Formula & Symmetry & Method & Result & experiment \\
\hline
zinc-blende HgTe & - & r²SCAN+rVV10 & shear modulus μ 13 GPa; elastic modulus (E) 36 GPa & shear modulus = 14.6 GPa (290 K, Hill average from single-crystal stiffnesses), Young's modulus = 39.4 GPa (290 K, Hill average from single-crystal stiffnesses) \\
Sc$_{6}$Al$_{2}$C & Fm-3m & r²SCAN & shear modulus μ 57.5 GPa; elastic modulus (E) 138 GPa; Poisson's ratio σ 0.20; theoretical density 3.11 g/cm3; bulk modulus of elasticity 78.1 GPa; A$_{U}$ 0.35 & - \\
NbVO$_{5}$ & P4/nmm & r²SCAN & shear modulus μ 48 GPa; elastic modulus (E) 123 GPa & - \\
Mg$_{2}$Mn$_{3}$O$_{8}$ & C2/m & r²SCAN & shear modulus μ 60 GPa; elastic modulus (E) 159 GPa & - \\
BiMgGaS$_{4}$ & Imma & r²SCAN & shear modulus μ 31.5 GPa; elastic modulus (E) 82.5 GPa; Poisson's ratio σ 0.31; theoretical density 4.58 g/cm3; bulk modulus of elasticity 72.7 GPa; A$_{U}$ 0.12 & - \\
SrAgZn$_{2}$ & Pmn2$_{1}$ & r²SCAN & shear modulus μ 19.6 GPa; elastic modulus (E) 51.4 GPa; Poisson's ratio σ 0.31; theoretical density 5.88 g/cm3; bulk modulus of elasticity 43.5 GPa; A$_{U}$ 0.58 & - \\
CoRh$_{6}$Pt & C2/m & r²SCAN & shear modulus μ 131 GPa; elastic modulus (E) 336 GPa; Poisson's ratio σ 0.29; theoretical density 13.2 g/cm3; bulk modulus of elasticity 261 GPa; A$_{U}$ 0.50 & - \\
CaFe2O4-type BaDy$_{2}$S$_{4}$ & - & r²SCAN+rVV10 & shear modulus μ 36.0 GPa; elastic modulus (E) 91.6 GPa; Poisson's ratio σ 0.27; theoretical density 5.52 g/cm3; bulk modulus of elasticity 66.2 GPa; A$_{U}$ 0.11 & density = 5.46 g/cm³ (CaFe2O4 type, pycnometry) \\
Ca5Cu3 & I4/mcm & r²SCAN & shear modulus μ 14.6 GPa; elastic modulus (E) 38.2 GPa; Poisson's ratio σ 0.31; theoretical density 3.01 g/cm3; bulk modulus of elasticity 32.8 GPa; A$_{U}$ 0.14 & - \\
Au$_{2}$InSb & Pm & r²SCAN & shear modulus μ 21.1 GPa; elastic modulus (E) 58.2 GPa; Poisson's ratio σ 0.38; theoretical density 11.9 g/cm3; bulk modulus of elasticity 77.5 GPa; A$_{U}$ 2.4 & - \\
κ-Fe$_{3}$AlC & - & PBEsol & shear modulus μ 144 GPa; elastic modulus (E) 360 GPa & - \\
C$_{3}$H$_{5}$N$_{5}$O$_{3}$Zn & Cc & r²SCAN+rVV10 & shear modulus μ 13.8 GPa; elastic modulus (E) 36.9 GPa; Poisson's ratio σ 0.33; theoretical density 2.33 g/cm3; bulk modulus of elasticity 32.1 GPa; A$_{U}$ 2.4 & - \\